[r2SCAN+rVV10] Rb2YNpSe4 (space group P2/m, monoclinic): theoretical smallest direct band-gap energy Eg,dir = 0.73 eV